r2SCAN run on Er9Fe10Ge10 (Immm) finished: volume = 18 Å³ per atom
MS2 run on Nb2Ga (I4/mmm) finished: volume = 17 Å³ per atom